First-principles data

According to r2SCAN meta-GGA, Ti₂WTa (Fm-3m, no. 225) has a V/N of 17 Å³/atom.
According to HSE06 hybrid DFT, CaLiSb (P6₃/mmc, no. 194) has a calculated electronic band gap of 1.0 eV.
According to r2SCAN meta-GGA, SrSnN2 (R-3m) has a calculated electronic band gap of 1.5 eV.
According to HSE06 hybrid DFT, MnSiF₆ (R-3, no. 148) has a decrease in HSE06 Eg on switching to the FM configuration of 0.31 eV and an Eg (HSE06, FM) of 6.62 eV.
At the DFT (PBE) level, β-Pd₃Mg shows a D(E) averaged from about 0.2 eV below to about 0.2 eV above EF of 0.953 states/eV per atom and a ⟨vF⟩ of 3.171 10⁵ m/s.
At the a learned potential, harmonic, on a structure that the potential relaxed and DFT didn't level, ReZrH₈ (I-4, no. 82) (element: H) shows a lowest Γ-point optical phonon frequency from a machine-learned potential (negative if imaginary) of -161 1/cm, a ML-potential frequency of the top Gamma-point phonon excluding the LO shift of 1903 1/cm, a lowest phonon frequency at cell-doubling wavevectors from a machine-learning potential (negative if imaginary) of -238 1/cm, an imaginary soft-mode frequency from an ML potential (most negative value, 0 if none) of -238 1/cm and a MLIP maximum phonon frequency of 1904 1/cm.
At the r2SCAN meta-GGA level, ScNaP₂S₆ (Fdd2, no. 43) shows a D_calc of 2.11 g cm⁻³, an energy relative to competing phases of -49 meV/atom and a cohesive energy of 3.98 eV per atom.
At the r²SCAN+rVV10 level, SmTlO₂ (R-3m, no. 166) (remark: 4f moments left out) shows a magnetic moment per atom of 0.0 μB per atom.
At the PBEsol+D3 level, orthorhombic MgSiN₂ (ε_biax = -0.8% in the (001) plane) shows an electron effective mass m* of 0.34 m₀.
According to HSEsol, ZnIBr (Pna2₁, no. 33) has a calculated Eg^dir of 4.12 eV, a D_calc of 4.40 g cm⁻³ and an energy relative to competing phases of 11 meV/atom.
At the r²SCAN+U level, double perovskite RuCoLa₂O₆ shows a calculated Eg^dir of 0.44 eV.
According to r2SCAN meta-GGA, CoBaP₂ (Cmcm, no. 63) has a V/N of 22 Å³/atom.
At the r²SCAN+rVV10 level, ZnP₅S₃ (P-1, no. 2) shows a formation energy from the elements of -0.3 eV per atom.
At the HSE06 hybrid DFT level, Nb₄Ag₃RbO₁₂ (C2/m, no. 12) shows a calculated electronic band gap of 3.3 eV.
At the PET-OMAD-S (machine-learned potential) level, zinc-blende InAs (F-43m) shows an empirically predicted hardness HV of 3.970 GPa, a polycrystalline longitudinal sound velocity of 4.003 km s⁻¹, a speed of sound (shear waves, polycrystal) of 2.172 km s⁻¹ and a θD^el of 236.9 K. In experiments on it, the microindentation hardness is 3.84 GPa, the longitudinal speed of sound is 4.2 km/s, the transverse speed of sound is 2.35 km/s and the Debye temperature is 247 K (zinc blende).
At the VASP (PBEsol with hybrid band edges) level, a crystal of Cu₂O grown at anion share 0.8 and a temperature of 750 °C, with sodium doping of 10^18 per cm³ shows a thermal ionisation energy of the acceptor of 0.145 eV and a log10 of the compensating charge concentration in cm⁻³ of 18.73.